Computed values

| compound | space group | functional | result |
|---|---|---|---|
| Al₃Co₄Ta | #139 | r2SCAN | unit cell volume 195.2 Å³; number of atoms in the cell 16 |
| CaPd2CuAs | P4/nmm | r2SCAN | cell volume 178.3 Å³; number of atoms in the cell 10; volume per atom 17.83 Å³ |
| ordered Ge₀.₅Si₀.₅O₂ | #5 | SevenNet-l3i5 (machine-learned potential) | unit cell volume 391.4 Å³; number of atoms in the cell 24 |
| In₂Zn₃Cl₈ | #12 | r2SCAN+rVV10 | cell volume (26 atoms) 719.4 Å³ |
| roquesite (InCuS₂) | - | PBEsol+D3(BJ) | cell volume (Z = 4) 323.4 Å³ |
| HfTiNi | Ima2 | r2SCAN | unit cell volume 194.4 Å³; number of atoms in the cell 12; volume per atom 16.20 Å³ |
| Cu₃POSe₃ | #8 | r2SCAN | cell volume V (16 atoms) 302.1 Å³; volume per atom 18.88 Å³ |
| RbEuV2O7 | R3 | r2SCAN | volume of the unit cell (hexagonal axes, Z = 3) 620.1 Å³ |
| Sn₂ZrHfSe₈ | #119 | MACE-MPA-0 (machine-learned potential) | cell volume 681.9 Å³; number of formula units Z 2 |
| Hg₃Rb₂Se₄ | #21 | r2SCAN+rVV10 | volume of the conventional unit cell (18 atoms) 541.3 Å³; volume per atom 30.07 Å³ |
| CuAg₂Co | #10 | MACE-MPA-0 (machine-learned potential) | unit cell volume 59.90 Å³; number of formula units Z 1; volume per atom 14.97 Å³ |
| YRuSi | P4/nmm | r2SCAN+rVV10 | unit cell volume (Z = 2) 114.0 Å³ |
| spinel Sn₃N₄ | - | SevenNet-l3i5+D3(BJ) (machine-learned potential) | volume of the conventional unit cell (56 atoms) 748.1 Å³; volume per atom 13.36 Å³ |
| NaB₃S | #127 | PBE | unit cell volume (20 atoms) 269.8 Å³ |
| Bi2SnSe4 | R3m | r2SCAN+rVV10 | unit cell volume (hexagonal axes, Z = 3) 603.8 Å³; volume per atom 28.75 Å³ |
| Pb₂Zn₂KRb₃ | #6 | r2SCAN | unit cell volume 316.3 Å³; number of formula units Z 1; volume per atom 39.54 Å³ |
| PtNiFe₂ | #123 | r2SCAN | volume of the unit cell 50.56 Å³; number of formula units Z 1; volume per atom 12.64 Å³ |
| hexagonal La₂O₂S | - | rSCAN | unit-cell volume 98.63 Å³; number of atoms in the cell 5 |
| rock-salt ScSe | Fm-3m | PBEsol | unit cell volume 157.1 Å³; number of formula units Z 4; volume per atom 19.63 Å³ |
| TlZn₁₀Hg | #141 | r2SCAN | volume of the unit cell (48 atoms) 806.9 Å³ |
| AgSbSe | #31 | LDA | unit-cell volume (6 atoms) 143.7 Å³ |
| Al₂CuTi₃ | #123 | PBEsol | volume of the conventional unit cell (Z = 1) 90.34 Å³ |
| ordered Cd₀.₅Hg₀.₅Te | #156 | PET-OMAD-S (machine-learned potential) | unit cell volume (4 atoms) 137.7 Å³; volume per atom 34.44 Å³ |
| AuMgSrSi₂ | #119 | LDA | cell volume (Z = 2) 194.8 Å³ |
| PtIr₂TiSi₄ | #6 | r2SCAN+rVV10 | conventional cell volume (8 atoms) 120.8 Å³ |
| Ga₃Rh₂Y | #191 | PBEsol | cell volume 99.77 Å³; number of atoms in the cell 6; volume per atom 16.63 Å³ |
| Zr₂NTe | #194 | PBEsol | volume of the unit cell 137.1 Å³; number of atoms in the cell 8; volume per atom 17.14 Å³ |
| MnPtTiO6 | P-31c | r2SCAN+U | unit-cell volume (Z = 2) 178.7 Å³ |
| Hf2Cl4I3Br | P1 | rVV10 | cell volume 333.2 Å³; number of formula units Z 1; volume per atom 33.32 Å³ |
| AuCd-type PtMo | - | B3LYP | volume of the conventional unit cell 62.32 Å³; number of formula units Z 2; volume per atom 15.58 Å³ |
| Zn₃Pd₃Mg₅Lu | #44 | SOGGA | cell volume 404.0 Å³; number of atoms in the cell 24 |
| Cd₃SSe₂ | #119 | Stillinger-Weber (force field) | cell volume V (12 atoms) 320.5 Å³ |